We ran HISS on tetragonal NiPtAl<sub>4</sub> (space group P4/mmm) and found that its DOS near E<sub>F</sub> (about ±0.4 eV) is 0.326 states/eV per atom and its formation energy referenced to the Fm-3m phases of PtAl<sub>2</sub> and NiAl<sub>2</sub> is 7.450 meV atom⁻¹.
When a vacancy of N next to interstitial H in Si2N2O (space group Cmc21) is calculated with HSE06 (remark: v_N–H_i can rearrange into a lower defect; v_N can rearrange into a lower defect), the binding energy E<sub>b</sub> for Vac<sub>N</sub><sup>+</sup> + H<sub>i</sub><sup>+</sup> -> (Vac<sub>N</sub>-H<sub>i</sub>)<sup>2+</sup> (positive if bound) is -0.15 eV and the binding energy E<sub>b</sub> for Vac<sub>N</sub><sup>-</sup> + H<sub>i</sub><sup>-</sup> -> (Vac<sub>N</sub>-H<sub>i</sub>)<sup>2-</sup> (positive if bound) is 0.40 eV.
When tetragonal La<sub>3</sub>Mn<sub>2</sub>O<sub>7</sub> (space group I4/mmm) is calculated with CHGNet 0.3.0 (machine-learned potential), the average volume per atom is 13.7 A^3/atom.
We ran r²SCAN+rVV10 on monoclinic TlAuBr<sub>2</sub> (space group C2/m) and found that its energy separation ΔE to the next valence band is 0.38 eV.